Computed values

Co4N (Pm-3m); HSEsol (remark: doubtful: the cells may be in different spin or electronic states, so their differences needn't come from the stated change); magnetic moment 7.08 μB/formula unit
Fe5GeB2 (I4/mcm); r2SCAN; net moment per formula unit 11.66 μB
Bi2RuFeO6 (R3); PBE (remark: another spin order may be lower); net magnetic moment per formula unit 4.83 μB
Ca3RuO6 (P21/c); r2SCAN; total spin moment per formula unit 2.0 μB
LiMg2Cu3 (P63/mmc); r2SCAN; magnetic moment 0.00 μB/formula unit
CoPd (R-3m); LAK; net moment 2.19 μB/formula unit
V2TiO5 (Cmcm); r2SCAN (remark: other calculations of this phase find no net moment); net magnetic moment per formula unit 4.0 μB
ZrSnN2 (R3m); r2SCAN; total spin moment per formula unit 0.00 μB